| formula | symmetry | functional | remark | magnetic moment per formula unit [μB] |
|---|---|---|---|---|
| lithium bismuthide | P63/mmc, No. 194 | PBE | - | 0.00 |
| ScFeGe | P-62m, No. 189 | PBE | other calculations of this phase find no net moment | 1.79 |
| rock-salt SnAs | Fm-3m | PBEsol | - | 0.00 |
| SrIr2O5 | C2/m, No. 12 | r2SCAN | the magnetic order is undecided | 0.51 |
| Cr4MnVO8 | F-43m, No. 216 | TPSS | not the ground state | 16.02 |
| GdRu2B2 | Fddd, No. 70 | PBEsol+U+SOC | - | 7.01 |
| orthorhombic praseodymium scandate | - | LDA | 4f moments left out | 0.00 |
| Ga3P4 | P-1, No. 2 | r²SCAN+rVV10 | - | 0.00 |
| CoNi5 | C2/m, No. 12 | r²SCAN-L | - | 4.95 |
| CdZnGe2P4 | I-4, No. 82 | r²SCAN+rVV10 | - | 0.00 |
| sodium hydroxide | I4/mmm, No. 139 | r²SCAN+rVV10 | - | 0.00 |
| tristrontium aluminate | C2/m, No. 12 | r2SCAN | - | 0.00 |
| 1T-germanium disulfide | - | rev-vdW-DF2 | - | 0.00 |
| ScWFe | Imma, No. 74 | r2SCAN | other calculations of this phase find no net moment | 0.84 |
| BaCdMnO4 | Fmm2, No. 42 | PBEsol | doubtful: it relaxed to a cell whose proportions differ from the given one's by over 8% | 0.00 |
| calcium ferrate(IV) | Pnma, No. 62 | r²SCAN+U | - | 4.0 |